DFT results

r2SCAN with HSE06 band edges gives a vanadium substitutional on Pd in Na2PdO2 (space group No. 71) (at the chemical potential limit most favorable to the defect) a formation energy with Fermi level at valence band top (charge +1) of 3.06 eV and a formation energy with Fermi level at valence band top (charge 0) of 4.79 eV. hybrid DFT (HSE06) gives K2TaCl6 (space group Fm-3m) a sizes of the largest moments within atomic spheres (Ta) of 0.56 μB. DFT-LDA gives YAuPb (space group No. 216) an energy of formation of -0.8 eV per atom. DFT (r2SCAN) predicts that Cs2SnPbSe6 (space group P1) (+2% biaxial strain in the (001) plane) has a hole mass (harmonic mean over directions) of 1.953 m_e.